We ran DFT-r2SCAN on O3-NaRhO2 in R-3m and found that its energy separation ΔE to the next valence band is 0.66 eV.